First-principles data

Q: What does r2SCAN meta-GGA give for CaLa$_{3}$Ir$_{8}$ [R3m, rhombohedral]?
A: The shear elastic modulus is 59.1 GPa, the tensile modulus is 160 GPa, the Poisson's ratio (μ) is 0.36, the crystallographic density D$_{x}$ is 14.7 g/cc, the bulk modulus (K) is 184 GPa and the universal anisotropy is 0.21.

Q: What does r2SCAN meta-GGA give for YPt2Sn [P63/mmc]?
A: The heat of formation is -1.1 eV per atom.

Task: estimate the PBEsol+DMFT result for ScNbP (010) [Pnma, orthorhombic] (thickness t = 3.5 Å).
Answer: highest long-lived on-site d-electron moment in the paramagnetic (PM) phase 0.123 Bohr magnetons, maximum short-time (τ = 0) d-shell moment 1.733 Bohr magnetons and quasiparticle mass enhancement 1.066

Task: estimate the r2SCAN+rVV10 result for RbAs4O6I [P6/mmm].
Answer: computed minimum direct band gap 3.55 eV and computed band-gap energy (incl. SOC) 2.95 eV

Task: estimate the DFT (PBEsol) result for Ag$_{5}$Cu [P4/mmm, tetragonal].
Answer: average volume per atom 16 Å3/atom

Q: What does r2SCAN meta-GGA give for V$_{2}$Ni$_{9}$As [P4/mmm, tetragonal]?
A: The magnitude of the As quadrupole coupling constant is 27.6 MHz and the highest NQR transition frequency for As is 13.8 MHz.

Task: estimate the r2SCAN with HSE06 band edges result for a Dy-on-Ag substitution in Ag$_{2}$InGaO$_{4}$ [P-3m1, trigonal] (at the chemical potentials of the host's decomposition phases) (remark: further charges may be stable).
Answer: formation energy in the +2 charge state with the Fermi level at the valence band maximum 2.38 eV, formation energy in the +1 charge state with the Fermi level at the valence band maximum 3.96 eV and formation energy in the 0 charge state with the Fermi level at the valence band maximum 5.66 eV

Q: What does GLLB-SC give for Be$_{2}$Hg$_{2}$STe$_{3}$ [Pmm2, orthorhombic]?
A: The harmonic mean of the directional hole effective masses is 0.177 m_e.

Task: estimate the HSE06+SOC result for holes in CuInTiS$_{4}$ [Imma, orthorhombic].
Answer: maximum power factor per unit relaxation time (PF/τ) for Seebeck magnitudes ≥ 100 μV/K at room temperature 14 ×10¹⁰ W/(m K² s)

Q: What does r2SCAN meta-GGA give for Sc2MgIn2 [P4/mbm]?
A: The 3d orbital population per Sc atom (occupied states) is 1.8, the scandium 3d band centre (filled states only, Fermi level at zero) is -1.24 eV, the 5s orbital population per In atom (occupied states) is 1.3, the indium 5s band centre (filled states only, Fermi level at zero) is -5.87 eV, the 5p orbital population per In atom (occupied states) is 2.8 and the indium 5p band centre (filled states only, Fermi level at zero) is -2.17 eV.

Task: estimate the r2SCAN meta-GGA result for Fe$_{2}$Ni$_{5}$Ir$_{2}$ [C2/m, monoclinic].
Answer: 3d orbital population per Fe atom (occupied states) 6.6, iron 3d band centre (filled states only, Fermi level at zero) -3.47 eV, 3d orbital population per Ni atom (occupied states) 8.8, nickel 3d band centre (filled states only, Fermi level at zero) -2.32 eV, 5d orbital population per Ir atom (occupied states) 8.0 and iridium 5d band centre (filled states only, Fermi level at zero) -3.65 eV

Q: What does r2SCAN+U give for corundum-type chromium sesquioxide (remark: without LO-TO splitting)?
A: The highest optical phonon frequency at Γ is 678 cm-1.